With r²SCAN, we obtain for La4Rh2Pd5 (P2/m) a formation energy of -0.80 eV/atom.

With r²SCAN, we obtain for Nb2Rh2InSb (I-42d) an electronic dielectric constant of 22.6, an ionic contribution to the dielectric constant of 9.92, a refractive index of 4.76, an optical birefringence of 0.058, a below-gap reflectance of 0.426 and an electronic polarisability of 24.6 Å³ per formula unit.

Calculations on VInSn4 (P4/mcc) with r²SCAN yield a G of 23.6 GPa, a Young's modulus E of 60.7 GPa, a Poisson's ratio σ of 0.29, a mass per unit volume of 7.29 g/cm3 and an inverse volume compressibility of 47.3 GPa.

With r²SCAN, we obtain for Pd5Pt7 (C2/m) a formation energy of 0.00 eV/atom.

Calculations on BaPt(AsO4)2 (C2/m) with r²SCAN shifted to the HSE06 gap yield a direct optical absorption onset E_onset at 1 μm⁻¹ of 4.43 eV, a computed absorption onset energy minus bandgap of 1.10 eV, a direct optical absorption onset E_onset at 10 μm⁻¹ of 5.07 eV, an optical absorption coefficient for vertical transitions at a wavelength of 589 nm of 0.00 per μm and a maximum theoretical PV efficiency for a 0.5-micrometer-thick absorber (direct absorption only) of 0.1 %.

With r²SCAN, we obtain for Sr2Ir3PdGe4 (P-4m2) a Fermi-level DOS including spin-orbit effects of 0.59 per eV per atom.

With WC, we obtain for Pt7Co (I4/mmm) (remark: not the ground state) an average DOS within approximately ±0.4 eV of the Fermi level of 1.438 states/eV per atom and a maximum spin magnetic moment on a single atom of 2.048 μ_B.

Calculations on CrSnSe2 (R-3m) with r²SCAN yield a Vzz at the Cr nucleus of 0.53 ×10²¹ V/m², an EFG asymmetry parameter η at the Cr site of 0.61, a magnitude of e²qQ/h at the Cr site of 1.93 MHz, a highest NQR transition frequency for Cr of 1.02 MHz, a Vzz at the Sn nucleus of 7.78 ×10²¹ V/m² and an EFG asymmetry parameter η at the Sn site of 0.18.

With r²SCAN, we obtain for Li2LaTcN4 (Pmn21) a closest Tc–N contact distance of 1.80 Å, a closest Li–N contact distance of 2.01 Å and a closest La–N contact distance of 2.47 Å.

Calculations on RbGaZrCl6 (P-31c) with r²SCAN+rVV10 yield a formation energy of -1.91 eV/atom.

With r²SCAN, we obtain for Mg3Ga2S6 (R3) a Vzz at the Mg nucleus of -1.35 ×10²¹ V/m², an EFG asymmetry parameter η at the Mg site of 0.31, a magnitude of e²qQ/h at the Mg site of 6.47 MHz and a highest NQR transition frequency for Mg of 1.91 MHz.

With r²SCAN, we obtain for K2ZnSi2O6 (C2221) a bulk modulus of 56 GPa.

With HSE, we obtain for ZnHfN2 (Pna21) a computed band gap Eg of 3.69 eV.

Calculations on GeZr2O6 (Cm) with SevenNet-0+D3(BJ) (machine-learned potential) yield a volume of 12.7 A^3/atom.

With r²SCAN, we obtain for Cu4Sb (I4/m) an unscreened plasma frequency of 6.90 eV, a root-mean-square Fermi velocity of 9.54 ×10⁵ m/s, a product of resistivity and mean free path of 10.2 ×10⁻¹⁶ Ω m², a minimum plasma frequency of 6.56 eV, a largest principal value of ωp of 7.07 eV and a resistivity × MFP along the best axis of 9.86 ×10⁻¹⁶ Ω m².

Calculations on Y6Sb3AsSe2 (C2/m) with r²SCAN+rVV10 yield a volume-normalized absorption cross section of a small nanosphere in water (400–700 nm) of 11 μm²/μm³ and a volume-normalized absorption cross section of a small nanosphere in water (700–1350 nm) of 13 μm²/μm³.

With r²SCAN, we obtain for ScCoBi (F-43m) an imaginary part of the interband dielectric function at 0.5 eV of 47, an imaginary part of the interband dielectric function at 0.75 eV of 15, an imaginary part of the interband dielectric function at 1 eV of 10, an imaginary part of the interband dielectric function at 1.25 eV of 5.9, an imaginary part of the interband dielectric function at 1.5 eV of 9.3 and an imaginary part of the interband dielectric function at 2 eV of 14.

With r²SCAN+U, we obtain for KV4(P4O13)(PO4)(P2O7) (P-1) an electron effective mass mn* (density of states) of 18 m_0, a CB effective density of states at room temperature of 1.9e+21 cm⁻³, a gap to the next-higher conduction band in the same spin channel of 0.06 eV, an effective hole mass of 45 m_0, a hole DOS effective mass of 14 m_0 and an effective DOS Nv (T = 300 K) of 1.3e+21 cm⁻³.

Calculations on Sr5(PO4)3F (P63/m) with HSE yield a computed smallest valence-to-conduction band separation at the same k-point of 7.15 eV and a computed electronic band gap Eg with SOC included of 7.13 eV.

Calculations on Na4SbO5 (I4) with r²SCAN yield a closest Sb–O contact distance of 1.92 Å and a closest Na–O contact distance of 2.28 Å.

Calculations on monoclinic calcium gallate with r²SCAN yield a G of 39 GPa and a Young's modulus E of 102 GPa.

Calculations on AgMg2InS4 (Cm) (at 300 K) with r²SCAN yield an upper cut-off frequency enclosing 50% of the integrated spectral thermal conductivity κ(ω) of 72 cm⁻¹ and an upper cut-off frequency enclosing 90% of the integrated spectral thermal conductivity κ(ω) of 197 cm⁻¹.

With r²SCAN, we obtain for CaMgLaGa (F-43m) a cell parameter a of 7.636 Å, a mass per unit volume of 4.073 g/cm3 and a mean distance to the closest neighbouring atom of 3.306 Å.

With HSE, we obtain for BiAuTe2 (R-3m) a computed smallest valence-to-conduction band separation at the same k-point of 1.68 eV, a computed electronic band gap Eg with SOC included of 0.52 eV and a computed direct gap Eg,dir with spin-orbit coupling included of 0.65 eV.